At the r2SCAN+U level, Mn2O3Br (Pnma, #62) shows a bulk over shear modulus of 2.04, a longitudinal sound speed of 5.71 km/s, a transverse sound speed of 3.11 km/s, a mean sound speed of 3.47 km/s, a Debye temperature of 432 K and a minimum lattice thermal conductivity of 1.2 W/(m K). According to r2SCAN+rVV10, Al2SeS2 (I41md, #109) has a calculated least direct gap of 3.41 eV. At the SG4 level, a Li2SrAsH(100) slab (Cmcm, #63) (4.2 Å slab) shows a surface electron affinity of 1.82 eV. At the r²SCAN level, Ba2Pu2O7 (Imma, #74) shows a distance to the next valence band of its spin of 0.00 eV. At the r²SCAN level, Ag7Cu (P4/mmm, #123) (+1% (110) biaxial strain) shows a density of states within about 0.2 eV of the Fermi level of 0.268 states/eV per atom, an energy relative to the unstrained cell of 0.988 meV/atom and a mean in-plane stress, positive in tension of 0.827 GPa. According to PBEsol, Pd3CuZn2 (P4/mmm, #123) has a resistivity times mean free path, ρλ (along c) of 15.22 10⁻¹⁶ Ω m². According to r²SCAN, CaScO(BO3) (Pnma, #62) (temp. 300 K) has a lattice thermal conductivity (a) of 2.5 W/(m K), a lattice thermal conductivity (b) of 4.2 W/(m K) and a lattice thermal conductivity (c) of 2.8 W/(m K). According to r²SCAN, PbCdS2 (P3m1, #156) has a volume of 30.0 Å³ per atom. At the r²SCAN level, the Mg–vacancy complex (MgGa–VGa) in wurtzite gallium(III) nitride (P63mc, #186) (remark: the host may rearrange around Mg_Ga–v_Ga(0); Mg_Ga–v_Ga can rearrange into a lower defect) shows a binding energy (positive if they attract) (Mg_Ga(-1) + v_Ga(+1) → Mg_Ga–v_Ga(0)) of 0.36 eV. At the r²SCAN level, Sc5Ni (C2/m, #12) shows a Curie Weiss temperature of 292 K. At the r²SCAN level, Tl2HfTe3O12 (R-3m, #166) shows a nearest neighbours (Te–O) of 1.87 Å, a nearest neighbours (Hf–O) of 2.06 Å and a nearest neighbours (Tl–O) of 3.05 Å. At the r2SCAN+rVV10 level, thorium tritelluride (ThTe3) (P21/m, #11) (temp. 300 K) shows a lattice thermal conductivity within one 100 nm grain (a) of 1.7 W/(m K), a lattice thermal conductivity within one 100 nm grain (b) of 1.9 W/(m K) and a lattice thermal conductivity within one 100 nm grain (c) of 0.31 W/(m K).